{"formula": "La4Cd3Ga", "sg": "R-3m", "xc": "HSE06", "unit cell volume (hexagonal axes) [Å³]": 715.5, "number of formula units Z": 3}
{"formula": "In2U3Se6", "sg": "C2/m", "xc": "r²SCAN+rVV10", "volume of the conventional unit cell [Å³]": 686.6, "number of atoms in the cell": 22, "volume per atom [Å³]": 31.21}
{"formula": "In2SnPb", "sg": "F222", "xc": "AM05", "unit-cell volume [Å³]": 442.4, "number of atoms in the cell": 16}
{"formula": "C11b Cr2Al", "xc": "SevenNet-l3i5 (machine-learned potential)", "conventional cell volume (6 atoms) [Å³]": 75.64}
{"formula": "Ba3VSe5", "sg": "P-3c1", "xc": "r²SCAN+rVV10", "conventional cell volume [Å³]": 1488, "number of atoms in the cell": 54, "volume per atom [Å³]": 27.55}
{"formula": "Li2MgSb2O7", "sg": "I4/mmm", "xc": "PBE", "volume of the unit cell [Å³]": 284.0, "number of formula units Z": 2, "volume per atom [Å³]": 11.83}
{"formula": "CaNbNO2", "sg": "I4/mcm", "xc": "GAM", "conventional cell volume [Å³]": 251.0, "number of atoms in the cell": 20}
{"formula": "Mg2SiGeBi4", "sg": "I-4", "xc": "PET-OMat-S (machine-learned potential)", "volume of the conventional unit cell [Å³]": 563.5, "number of formula units Z": 2}
{"formula": "Pd3C", "sg": "R-3c", "xc": "r2SCAN", "cell volume V (hexagonal axes) [Å³]": 316.9, "number of atoms in the cell": 24}
{"formula": "AlB3N4", "sg": "P-43m", "xc": "GFN1-xTB (tight binding)", "unit cell volume [Å³]": 57.88, "number of formula units Z": 1}
{"formula": "MgInAsSe", "sg": "R3m", "xc": "PBEsol", "cell volume V (hexagonal axes) [Å³]": 329.1, "number of atoms in the cell": 12}
{"formula": "RbPdPuS3", "sg": "P2_1/m", "xc": "r²SCAN+rVV10", "volume of the conventional unit cell [Å³]": 314.9, "number of formula units Z": 2, "volume per atom [Å³]": 26.24}